DFT results

Sr2OTe (space group P4/nmm) was studied in r2SCAN+rVV10, where its heat capacity C_v at 50 K equals 37.6 J/(mol K), its heat capacity C_v at 100 K equals 65.2 J/(mol K), its heat capacity C_v at 200 K equals 86.0 J/(mol K), its heat capacity C_v at 298 K equals 92.8 J/(mol K), its heat capacity C_v at 600 K equals 98.0 J/(mol K) and its heat capacity C_v at 1000 K equals 99.2 J/(mol K).

CoCuAuNi2 intermetallic (space group No. 99) (-1.6% biaxial strain in the (001) plane) was studied in PBEsol+DMFT, where its γ equals 71.45 mJ/(mol K²).

Within PBEsol+DMFT, Ru5Ni (space group P4/mmm) (on the lattice of Fe5Ni) is found to have a γ of 18.120 mJ/(mol K²).

Within DFT (r2SCAN), BiSc8S4 (bismuth scandium sulfide) (space group No. 87) is found to have a formation energy relative to the convex hull of 117 meV/atom, a cohesive energy E_c of 4.90 eV atom⁻¹, a DOS at E_F of 0.49 per eV per atom, an unrenormalized Sommerfeld coefficient γ_0 of 14.9 mJ/(mol K²), a mass density of 4.27 g cm⁻³ and a formation enthalpy with spin-orbit coupling of -1.336 eV atom⁻¹.

Mn3Cr(PO4)4 (space group No. 1) was studied in harmonic phonons (r2SCAN+U, with PBEsol+U's Born charges), where its r2SCAN+U top-to-bottom frequency ratio of the first phonon gap (1 if gapless) equals 1.08, its E_ZPE (r²SCAN+U) equals 93.0 meV/atom, its lattice vibrational entropy at 298 K from r²SCAN+U harmonic phonons equals 353 J/(mol K) and its phonon heat capacity at 298 K in the harmonic approximation (r2SCAN+U) equals 384 J/(mol K).

La4Cd2TlIn intermetallic (space group No. 166) was studied in DFT (r2SCAN), where its formation energy relative to the convex hull equals 0.0 meV/atom, its cohesive energy E_c equals 3.29 eV atom⁻¹, its DOS at E_F equals 0.52 per eV per atom, its unrenormalized Sommerfeld coefficient γ_0 equals 9.84 mJ/(mol K²), its mass density equals 7.39 g cm⁻³ and its formation enthalpy with spin-orbit coupling equals -0.516 eV atom⁻¹.

Within PBEsol+DMFT, WV2S2Se4 (space group Cm) (on the lattice of WMo2S2Se4) is found to have a γ of 13.401 mJ/(mol K²).

Within DFT (r2SCAN), Ru4InSb12 (space group Im-3) is found to have a formation energy relative to the convex hull of 71 meV/atom, a cohesive energy E_c of 3.58 eV atom⁻¹, a DOS at E_F of 0.91 per eV per atom, an unrenormalized Sommerfeld coefficient γ_0 of 36.5 mJ/(mol K²), a mass density of 8.02 g cm⁻³ and a formation enthalpy with spin-orbit coupling of -0.160 eV atom⁻¹.

Within DFT (r2SCAN), LaScFe2Ge2C (space group No. 8) is found to have a formation energy relative to the convex hull of 92 meV/atom, a cohesive energy E_c of 5.13 eV atom⁻¹, a DOS at E_F of 0.24 per eV per atom, an unrenormalized Sommerfeld coefficient γ_0 of 3.92 mJ/(mol K²) and a mass density of 6.35 g cm⁻³.

Ca2Ag4Ga5 intermetallic (space group No. 71) was studied in DFT (r2SCAN), where its formation energy relative to the convex hull equals 106 meV/atom, its cohesive energy E_c equals 2.96 eV atom⁻¹, its DOS at E_F equals 0.33 per eV per atom, its unrenormalized Sommerfeld coefficient γ_0 equals 8.6 mJ/(mol K²) and its mass density equals 6.48 g cm⁻³.

RuPdSi (ruthenium palladium silicide) (space group No. 216) was studied in PBEsol+DMFT, where its γ equals 6.219 mJ/(mol K²).

Y2NiRh intermetallic (space group No. 38) was studied in DFT (r2SCAN), where its formation energy relative to the convex hull equals 14 meV/atom, its cohesive energy E_c equals 5.19 eV atom⁻¹, its DOS at E_F equals 0.54 per eV per atom, its unrenormalized Sommerfeld coefficient γ_0 equals 5.12 mJ/(mol K²) and its mass density equals 6.82 g cm⁻³.

Ta5Rh intermetallic (space group No. 123) (-1% biaxial strain in the (001) plane) was studied in PBEsol+DMFT, where its γ equals 12.252 mJ/(mol K²).

MnCoN2 (manganese cobalt nitride) (space group No. 122) was studied in PBEsol+DMFT, where its γ equals 12.720 mJ/(mol K²).

Rb2MoO2S2 (space group No. 15) was studied in r2SCAN+rVV10, where its 50 K vibrational entropy equals 39.9 J/(mol K), its 100 K vibrational entropy equals 97.3 J/(mol K), its 200 K vibrational entropy equals 179.9 J/(mol K), its 298 K vibrational entropy equals 236.6 J/(mol K), its 600 K vibrational entropy equals 347.9 J/(mol K) and its 1000 K vibrational entropy equals 434.7 J/(mol K).

La2Ni2SiP (space group No. 187) was studied in PBEsol+DMFT, where its γ equals 9.858 mJ/(mol K²).